Simulation summary

1. Tl2MoO2S2 in C2/c: HSE06 ⟨d⟩ from the Tl site to its 3 NNs 2.984 Å